DFT results

amorphous Ge14S50Se36
functional: r2SCAN+rVV10
remark: a learned potential made the glass; this method failed its lab check; its conductivities tend to be low
thermal conductivity (Allen-Feldman, 600 K): 0.136 W/mK

a-Al0.68P0.14Si0.11B0.07O1.695
functional: r2SCAN+rVV10
remark: a learned potential made the glass; this method failed its lab check; its conductivities tend to be low
thermal conductivity (Allen-Feldman, 600 K): 1.31 W/mK

a-Se0.6Te0.3P0.1
functional: r2SCAN+rVV10
remark: a learned potential made the glass; this method failed its lab check; its conductivities tend to be low
thermal conductivity (Allen-Feldman, 100 K): 0.124 W/mK
thermal conductivity (Allen-Feldman, 150 K): 0.129 W/mK
thermal conductivity (Allen-Feldman, 200 K): 0.131 W/mK
thermal conductivity (Allen-Feldman, 250 K): 0.132 W/mK
thermal conductivity (Allen-Feldman, 400 K): 0.133 W/mK
thermal conductivity (Allen-Feldman, 500 K): 0.133 W/mK

a-Al0.43Ti0.36Hf0.21O1.785
functional: r2SCAN+rVV10
remark: a learned potential made the glass; this method failed its lab check; its conductivities tend to be low
thermal conductivity (Allen-Feldman, 600 K): 1.36 W/mK

a-Al0.78La0.12Sr0.1O1.45
functional: r2SCAN+rVV10
remark: a learned potential made the glass; this method failed its lab check; its conductivities tend to be low
thermal conductivity (Allen-Feldman, 600 K): 1.25 W/mK

a-Ge25Se55Te20
functional: r2SCAN+rVV10
remark: a learned potential made the glass; this method failed its lab check; its conductivities tend to be low
thermal conductivity (Allen-Feldman, 100 K): 0.117 W/mK
thermal conductivity (Allen-Feldman, 150 K): 0.124 W/mK
thermal conductivity (Allen-Feldman, 200 K): 0.127 W/mK
thermal conductivity (Allen-Feldman, 250 K): 0.129 W/mK
thermal conductivity (Allen-Feldman, 400 K): 0.131 W/mK
thermal conductivity (Allen-Feldman, 500 K): 0.131 W/mK

a-Ta0.74Zr0.21Si0.05O2.37
functional: r2SCAN+rVV10
remark: a learned potential made the glass; this method failed its lab check; its conductivities tend to be low
thermal conductivity (Allen-Feldman, 100 K): 0.357 W/mK
thermal conductivity (Allen-Feldman, 150 K): 0.479 W/mK
thermal conductivity (Allen-Feldman, 200 K): 0.566 W/mK
thermal conductivity (Allen-Feldman, 250 K): 0.631 W/mK
thermal conductivity (Allen-Feldman, 400 K): 0.744 W/mK
thermal conductivity (Allen-Feldman, 500 K): 0.782 W/mK

amorphous Hf75Sr19Al6 oxynitride with 28% N
functional: r2SCAN+rVV10
remark: a learned potential made the glass; this method failed its lab check; its conductivities tend to be low
thermal conductivity (Allen-Feldman, 600 K): 0.818 W/mK

a-Ge8S50Te42
functional: r2SCAN+rVV10
remark: a learned potential made the glass; this method failed its lab check; its conductivities tend to be low
thermal conductivity (Allen-Feldman, 100 K): 0.129 W/mK
thermal conductivity (Allen-Feldman, 150 K): 0.136 W/mK
thermal conductivity (Allen-Feldman, 200 K): 0.138 W/mK
thermal conductivity (Allen-Feldman, 250 K): 0.140 W/mK
thermal conductivity (Allen-Feldman, 400 K): 0.142 W/mK
thermal conductivity (Allen-Feldman, 500 K): 0.142 W/mK

a-In0.59Sn0.31Zn0.1O1.605
functional: r2SCAN+rVV10
remark: a learned potential made the glass; this method failed its lab check; its conductivities tend to be low
thermal conductivity (Allen-Feldman, 100 K): 0.455 W/mK
thermal conductivity (Allen-Feldman, 150 K): 0.595 W/mK
thermal conductivity (Allen-Feldman, 200 K): 0.692 W/mK
thermal conductivity (Allen-Feldman, 250 K): 0.758 W/mK
thermal conductivity (Allen-Feldman, 400 K): 0.859 W/mK
thermal conductivity (Allen-Feldman, 500 K): 0.889 W/mK

a-Zn0.62W0.2Ge0.18O1.58
functional: r2SCAN+rVV10
remark: a learned potential made the glass; this method failed its lab check; its conductivities tend to be low
thermal conductivity (Allen-Feldman, 100 K): 0.394 W/mK
thermal conductivity (Allen-Feldman, 150 K): 0.498 W/mK
thermal conductivity (Allen-Feldman, 200 K): 0.565 W/mK
thermal conductivity (Allen-Feldman, 250 K): 0.611 W/mK
thermal conductivity (Allen-Feldman, 400 K): 0.686 W/mK
thermal conductivity (Allen-Feldman, 500 K): 0.709 W/mK

a-SiCaOxNy (Si:Ca = 53:47, O:N = 84:16)
functional: r2SCAN+rVV10
remark: a learned potential made the glass; this method failed its lab check; its conductivities tend to be low
thermal conductivity (Allen-Feldman, 100 K): 0.474 W/mK
thermal conductivity (Allen-Feldman, 150 K): 0.648 W/mK
thermal conductivity (Allen-Feldman, 200 K): 0.759 W/mK
thermal conductivity (Allen-Feldman, 250 K): 0.835 W/mK
thermal conductivity (Allen-Feldman, 400 K): 0.959 W/mK
thermal conductivity (Allen-Feldman, 500 K): 1.00 W/mK

amorphous 45.5SiO2–19.8Al2O3–34.7HfO2 (mol%)
functional: r2SCAN+rVV10
remark: a learned potential made the glass; this method failed its lab check; its conductivities tend to be low
thermal conductivity (Allen-Feldman, 600 K): 0.953 W/mK

amorphous Si67La20Zr13 oxide
functional: r2SCAN+rVV10
remark: a learned potential made the glass; this method failed its lab check; its conductivities tend to be low
thermal conductivity (Allen-Feldman, 100 K): 0.363 W/mK
thermal conductivity (Allen-Feldman, 150 K): 0.486 W/mK
thermal conductivity (Allen-Feldman, 200 K): 0.571 W/mK
thermal conductivity (Allen-Feldman, 250 K): 0.633 W/mK
thermal conductivity (Allen-Feldman, 400 K): 0.745 W/mK
thermal conductivity (Allen-Feldman, 500 K): 0.786 W/mK

a-SiAlOxNy (Si:Al = 89:11, O:N = 35:65)
functional: r2SCAN+rVV10
remark: a learned potential made the glass; this method failed its lab check; its conductivities tend to be low
thermal conductivity (Allen-Feldman, 600 K): 1.65 W/mK

a-Ge24Se32Te44
functional: r2SCAN+rVV10
remark: a learned potential made the glass; this method failed its lab check; its conductivities tend to be low
thermal conductivity (Allen-Feldman, 600 K): 0.129 W/mK

a-In0.36Sn0.34Si0.3O1.82
functional: r2SCAN+rVV10
remark: a learned potential made the glass; this method failed its lab check; its conductivities tend to be low
thermal conductivity (Allen-Feldman, 600 K): 0.736 W/mK

a-S53Si20Te27
functional: r2SCAN+rVV10
remark: a learned potential made the glass; this method failed its lab check; its conductivities tend to be low
thermal conductivity (Allen-Feldman, 100 K): 0.130 W/mK
thermal conductivity (Allen-Feldman, 150 K): 0.142 W/mK
thermal conductivity (Allen-Feldman, 200 K): 0.150 W/mK
thermal conductivity (Allen-Feldman, 250 K): 0.155 W/mK
thermal conductivity (Allen-Feldman, 400 K): 0.162 W/mK
thermal conductivity (Allen-Feldman, 500 K): 0.164 W/mK

a-As22Ge27Se51
functional: r2SCAN+rVV10
remark: a learned potential made the glass; this method failed its lab check; its conductivities tend to be low
thermal conductivity (Allen-Feldman, 600 K): 0.168 W/mK

a-In0.67Sn0.33O1.665
functional: r2SCAN+rVV10
remark: a learned potential made the glass; this method failed its lab check; its conductivities tend to be low
thermal conductivity (Allen-Feldman, 600 K): 0.905 W/mK

a-C23O6Si71 (ρ = 2.424 g/cm³)
functional: r2SCAN+rVV10
remark: a learned potential made the glass; this method failed its lab check; its conductivities tend to be low
thermal conductivity (Allen-Feldman, 100 K): 0.398 W/mK
thermal conductivity (Allen-Feldman, 150 K): 0.560 W/mK
thermal conductivity (Allen-Feldman, 200 K): 0.659 W/mK
thermal conductivity (Allen-Feldman, 250 K): 0.720 W/mK
thermal conductivity (Allen-Feldman, 400 K): 0.804 W/mK
thermal conductivity (Allen-Feldman, 500 K): 0.827 W/mK

a-Zn0.28Ga0.27In0.23Sn0.22O1.47
functional: r2SCAN+rVV10
remark: a learned potential made the glass; this method failed its lab check; its conductivities tend to be low
thermal conductivity (Allen-Feldman, 600 K): 0.895 W/mK

a-Ta0.37Hf0.36Sc0.27O2.05
functional: r2SCAN+rVV10
remark: a learned potential made the glass; this method failed its lab check; its conductivities tend to be low
thermal conductivity (Allen-Feldman, 600 K): 0.929 W/mK

a-Si0.77Al0.15Na0.08O1.805
functional: r2SCAN+rVV10
remark: a learned potential made the glass; the cells have voids; this method failed its lab check; its conductivities tend to be low
thermal conductivity (Allen-Feldman, 600 K): 1.06 W/mK

amorphous Sn65Ga35 oxide
functional: r2SCAN+rVV10
remark: a learned potential made the glass; this method failed its lab check; its conductivities tend to be low
thermal conductivity (Allen-Feldman, 600 K): 0.962 W/mK

amorphous Al82Si12Hf6 oxynitride with 50% N
functional: r2SCAN+rVV10
remark: a learned potential made the glass; this method failed its lab check; its conductivities tend to be low
thermal conductivity (Allen-Feldman, 100 K): 0.469 W/mK
thermal conductivity (Allen-Feldman, 150 K): 0.768 W/mK
thermal conductivity (Allen-Feldman, 200 K): 1.00 W/mK
thermal conductivity (Allen-Feldman, 250 K): 1.17 W/mK
thermal conductivity (Allen-Feldman, 400 K): 1.47 W/mK
thermal conductivity (Allen-Feldman, 500 K): 1.56 W/mK

amorphous Ge32Te40Se28
functional: r2SCAN+rVV10
remark: a learned potential made the glass; this method failed its lab check; its conductivities tend to be low
thermal conductivity (Allen-Feldman, 100 K): 0.123 W/mK
thermal conductivity (Allen-Feldman, 150 K): 0.128 W/mK
thermal conductivity (Allen-Feldman, 200 K): 0.131 W/mK
thermal conductivity (Allen-Feldman, 250 K): 0.132 W/mK
thermal conductivity (Allen-Feldman, 400 K): 0.133 W/mK
thermal conductivity (Allen-Feldman, 500 K): 0.133 W/mK

a-Ag5Sb25Se50Te20
functional: r2SCAN+rVV10
remark: a learned potential made the glass; this method failed its lab check; its conductivities tend to be low
thermal conductivity (Allen-Feldman, 100 K): 0.150 W/mK
thermal conductivity (Allen-Feldman, 150 K): 0.158 W/mK
thermal conductivity (Allen-Feldman, 200 K): 0.160 W/mK
thermal conductivity (Allen-Feldman, 250 K): 0.162 W/mK
thermal conductivity (Allen-Feldman, 400 K): 0.163 W/mK
thermal conductivity (Allen-Feldman, 500 K): 0.164 W/mK

a-Sn0.69Zn0.31O1.69
functional: r2SCAN+rVV10
remark: a learned potential made the glass; this method failed its lab check; its conductivities tend to be low
thermal conductivity (Allen-Feldman, 100 K): 0.441 W/mK
thermal conductivity (Allen-Feldman, 150 K): 0.585 W/mK
thermal conductivity (Allen-Feldman, 200 K): 0.685 W/mK
thermal conductivity (Allen-Feldman, 250 K): 0.755 W/mK
thermal conductivity (Allen-Feldman, 400 K): 0.863 W/mK
thermal conductivity (Allen-Feldman, 500 K): 0.896 W/mK

a-La0.5Nb0.24Zr0.21Hf0.05O1.87
functional: r2SCAN+rVV10
remark: a learned potential made the glass; this method failed its lab check; its conductivities tend to be low
thermal conductivity (Allen-Feldman, 600 K): 0.880 W/mK

a-O0.6364La0.1818Si0.1818
functional: r2SCAN+rVV10
remark: a learned potential made the glass; this method failed its lab check; its conductivities tend to be low
thermal conductivity (Allen-Feldman, 100 K): 0.354 W/mK
thermal conductivity (Allen-Feldman, 150 K): 0.458 W/mK
thermal conductivity (Allen-Feldman, 200 K): 0.530 W/mK
thermal conductivity (Allen-Feldman, 250 K): 0.580 W/mK
thermal conductivity (Allen-Feldman, 400 K): 0.665 W/mK
thermal conductivity (Allen-Feldman, 500 K): 0.695 W/mK

a-Zn0.76Hf0.24O1.24
functional: r2SCAN+rVV10
remark: a learned potential made the glass; this method failed its lab check; its conductivities tend to be low
thermal conductivity (Allen-Feldman, 100 K): 0.425 W/mK
thermal conductivity (Allen-Feldman, 150 K): 0.551 W/mK
thermal conductivity (Allen-Feldman, 200 K): 0.638 W/mK
thermal conductivity (Allen-Feldman, 250 K): 0.699 W/mK
thermal conductivity (Allen-Feldman, 400 K): 0.792 W/mK
thermal conductivity (Allen-Feldman, 500 K): 0.819 W/mK